Calculated properties

Zr2ZnIn (space group Cmmm)
functional: LDA
volume of the unit cell (Z = 2): 152.9 Å³

tetragonal Al4 Ni1 Rh1 (space group P4/mmm)
functional: PBEsol
volume of the unit cell (6 atoms): 94.04 Å³
volume per atom: 15.67 Å³

LaAg2BiS4 (space group P2/m)
functional: r2SCAN
volume of the unit cell: 183.0 Å³
number of atoms in the cell: 8

CrNi6Sb (space group P4/mmm)
functional: r2SCAN
volume of the unit cell (Z = 1): 94.33 Å³

TiW3Si2 (space group F222)
functional: r2SCAN
volume of the unit cell (48 atoms): 697.9 Å³

trigonal Pb2 S1 Se2 Sn1 (space group P-3m1)
functional: PET-OMat-S (machine-learned potential)
volume of the unit cell: 169.8 Å³
number of formula units Z: 1

rhombohedral C1 O3 Sc4 (space group R-3m)
functional: r2SCAN
volume of the unit cell (hexagonal axes, 24 atoms): 276.0 Å³

TiNb2C3 (space group P-3m1)
functional: r2SCAN
volume of the unit cell (6 atoms): 65.40 Å³
volume per atom: 10.90 Å³

KTlReBr6 (space group P-31c)
functional: r²SCAN+rVV10
volume of the unit cell: 622.8 Å³
number of formula units Z: 2
volume per atom: 34.60 Å³

FeGaSi (space group F-43m)
functional: HSEsol
remark: doubtful: a missing or small moment may come from starting with too little spin, or none
volume of the unit cell: 159.8 Å³
number of atoms in the cell: 12

hexagonal Hg3 Pb3 Tl4 (space group P6₃mc)
functional: r2SCAN
volume of the unit cell: 596.0 Å³
number of formula units Z: 2

SrCaCuGa (space group R3m)
functional: PBEsol
volume of the unit cell (hexagonal axes): 354.0 Å³
number of formula units Z: 3
volume per atom: 29.50 Å³